First-principles data

Within DFT (PBEsol), CaCuAl (space group P-6m2) is found to have an energy of formation of -0.17 eV/atom.

When Ta (Im-3m) is measured, the resistivity is 12.5 μΩ cm (bcc, 293 K). Within r2SCAN meta-GGA, Ta (space group Im-3m) is found to have a phonon-limited resistivity at 300 K of 14.3 μΩ cm.

Hf₂Pb₃O₇ (space group I4/mmm) was studied in HSE06+D3, where its computed least direct gap equals 3.04 eV, its density equals 10.36 g/cm³ and its energy above competing phases equals 105 meV/atom.

Within rev-vdW-DF2, a two-dimensional (2D) nanosheet of Ge₂SSe (space group P2₁/m) (number of layers: 2) is found to have a cleavage energy of 0.48 J/m2.